Calculated properties

LiCu₂F₆ in C2 / r2SCAN / total magnetic moment: 3.00 μB/formula unit
Ca3Al2Si3O12 in Ia-3d / r2SCAN / total magnetic moment per formula unit: 0.00 μB
C₄H₈CuO₆ in P1̄ / r²SCAN+rVV10 / net moment per formula unit: 0.00 μB
TlAgO₂ in P6₃/mmc / r²SCAN+rVV10 / net magnetic moment: 0.00 μB/formula unit
Y₂Pt₂SbAs in P4̄m2 / PBE / total spin moment: 0.00 μB/formula unit
Mo2Re2H3 in P-3m1 / r2SCAN / total magnetic moment per formula unit: 0.00 Bohr magnetons
ilmenite sodium bismuthate / HSE06 / total spin moment per formula unit: 0.00 μB
LaAuPb₃ in I4mm / r2SCAN / total magnetic moment per formula unit: 0.00 Bohr magnetons
antifluorite potassium polonide / r²SCAN+rVV10 / total spin moment per formula unit: 0.00 μB
SmTc₂Ge₂ in I4/mmm / r2SCAN (remark: 4f moments left out) / total magnetic moment: 2.51 μB/formula unit
Ta₈Mn₇In₅ in Pmmm / r2SCAN / total spin moment: 0.00 μB/formula unit
Rb₂OsI₂Br₄ in Fmmm / r²SCAN+rVV10 / total spin moment per formula unit: 0.00 μB
Rb3Ce2PaSe6 in C2/m / r²SCAN+rVV10 / total magnetic moment per formula unit: 4.00 μB
Mg₃MoO₆ in R3 / vdW-DF-cx / net magnetic moment: 0.00 μB per formula unit
InAlP₂ in Pna2₁ / r²SCAN+rVV10 / total spin moment: 0.00 μB/formula unit
SrPdCd4 in Pmma / r2SCAN / net moment per formula unit: 0.00 μB